DFT results

Compound; Symmetry; Case; Functional; Remark; Result
Cd2Zn3S3Se2; Imm2; under biaxial strain of +2% in the (010) plane; TASK; -; calculated band gap 2.5 eV
Ca6RuO8; Fm-3m; -; PBEsol+U; -; static permittivity 12
Mg3TeSe2; Immm; +2% biaxial strain in the (010) plane, other dimensions held; RS-DDH; -; calculated band gap 1.5 eV
Si42.86N57.14 glass; -; Cu in an interstitial position (Cu(i)), EF = E_VBM, μ_Cu = E(fcc Cu) per atom, average over sites; r2SCAN; "the same calculation in HSE06 failed its lab check in oxides; a learned potential made the glass"; "formation energy (charge +2) 0.74 eV; formation energy (charge +1) 0.33 eV; formation energy (charge 0) 2.34 eV; formation energy (charge -1) 4.14 eV"
FrSnP; P6_3mc; -; r2SCAN+rVV10; -; "electrons per atom (filled shells, Sn 5s) 1.6; band centre from the valence band top (filled shells, Sn 5s) -6.78 eV; electrons per atom (filled shells, Sn 5p) 2.4; electrons per atom (filled shells, P 3p) 3.9; band centre from the valence band top (filled shells, P 3p) -2.84 eV"
CsSO3F; P2_1/c; -; r2SCAN+rVV10; -; "density 3.60 g/cm³; energy above competing phases -114 meV/atom; cohesive energy 4.26 eV/atom"
CaMg2In9; P4/mmm; -; r2SCAN; metallic, and in good metals electrons carry most of the heat; "bulk over shear modulus 3.49; longitudinal sound speed 3.12 km/s; transverse sound speed 1.42 km/s; mean sound speed 1.60 km/s; Debye temperature 164 K; minimum lattice thermal conductivity 0.39 W/(m K)"
CsCoRuCl6; C2; -; r2SCAN+U+rVV10; -; "nearest neighbours (Ru–Cl) 2.34 Å; nearest neighbours (Co–Cl) 2.43 Å; nearest neighbours (Cs–Cl) 3.40 Å"
LaEu2TaO6; C2/m; -; r2SCAN; -; volume 15 Å³ per atom
Mn2VF6; P4_2/mnm; -; r2SCAN+U; -; "density 3.91 g/cm³; energy above competing phases 2 meV/atom"
YScSe3; C2/m; Mg atom occupying an Y lattice site (MgY); HSE06; further charges may be stable; "transition level above valence band (0/-1) 0.01 eV; transition level below conduction band (0/-1) 1.43 eV"
Pt3Ag2; R-3m; -; r2SCAN; -; "nearest neighbours (Ag–Ag) 2.77 Å; nearest neighbours (Pt–Pt) 2.77 Å"